DFT results

According to DFT (PBEsol), Heusler TiCo2Sn has a conventional cell volume of 216.4 Å³, a number of formula units Z of 4 and a volume per atom of 13.52 Å³.
According to DFT (PBEsol), CaCu2O3 (space group Cmmm) has a conventional cell volume (Z = 2) of 140.5 Å³ and a volume per atom of 11.71 Å³.
At the DFT (r2SCAN) level, NbPt3 (space group P21/m) shows a conventional cell volume of 250.7 Å³ and a number of formula units Z of 4.
According to DFT (r2SCAN), La3Bi3O11 (space group Pn-3) has a conventional cell volume (Z = 4) of 1017 Å³.
According to DFT (r2SCAN), W2Mo2Mn (space group Cmme) has a conventional cell volume (Z = 32) of 2486 Å³ and a volume per atom of 15.54 Å³.
According to r2SCAN+rVV10, NiRuTaTe2 (space group P1) has a conventional cell volume of 407.4 Å³ and a number of atoms in the cell of 20.
At the DFT (PBEsol) level, RhNi2Zn3 (space group P4/mmm) shows a conventional cell volume (Z = 1) of 72.22 Å³.
At the r2SCAN+rVV10 level, Rb2TiAs2 (space group Ibam) shows a conventional cell volume (20 atoms) of 669.8 Å³.
At the PET-MAD-S 1.6 (machine-learned potential) level, GaScAlInN4 (space group Cm) shows a conventional cell volume (16 atoms) of 165.1 Å³.
At the DFT (r2SCAN) level, allabogdanite (Fe2P) (space group Pnma) shows a conventional cell volume of 133.2 Å³ and a number of atoms in the cell of 12.
According to DFT (LDA), cubic germanium(II) selenide has a conventional cell volume of 167.2 Å³ and a number of formula units Z of 4.
At the SevenNet-l3i5 (machine-learned potential) level, MgZnCdO3 (space group Cm) shows a conventional cell volume (Z = 4) of 329.6 Å³ and a volume per atom of 13.73 Å³.
According to DFT (r2SCAN), KHBrI (space group P1) has a conventional cell volume (4 atoms) of 154.6 Å³.
According to SG4, PdSiP2 (space group Ima2) has a conventional cell volume (32 atoms) of 562.0 Å³ and a volume per atom of 17.56 Å³.
At the DFT (r2SCAN) level, RbYbBr3 (space group Pm-3m) shows a conventional cell volume (5 atoms) of 176.7 Å³.
At the DFT (r2SCAN) level, Cu3Se (space group I-43d) shows a conventional cell volume of 941.4 Å³ and a number of formula units Z of 16.
At the DFT (r2SCAN) level, Er2O2(SO4) (space group I-42m) shows a conventional cell volume (18 atoms) of 220.5 Å³.
According to hybrid DFT (HSE06), Lu3Bi2SbO6 (space group C2/m) has a conventional cell volume (24 atoms) of 416.9 Å³.
At the optB88-vdW level, LiNH2O3 (space group P21/c) shows a conventional cell volume of 284.1 Å³ and a number of formula units Z of 4.
According to DFT (r2SCAN), ZrPt3Ge4 (space group Pm) has a conventional cell volume (Z = 1) of 141.3 Å³.
At the DFT (LDA) level, LaRh2Pt3 (space group Cmmm) shows a conventional cell volume (Z = 2) of 208.4 Å³.
At the hybrid DFT (HSE06) level, PtPd2Zn (space group Pmmm) shows a conventional cell volume of 58.77 Å³ and a number of atoms in the cell of 4.
According to DFT (r2SCAN), NbMn12 (space group I-4m2) has a conventional cell volume of 381.2 Å³ and a number of atoms in the cell of 26.
According to rev-vdW-DF2, Nb2Si3C4Ge (space group R3m) has a conventional cell volume (hexagonal axes) of 391.2 Å³, a number of atoms in the cell of 30 and a volume per atom of 13.04 Å³.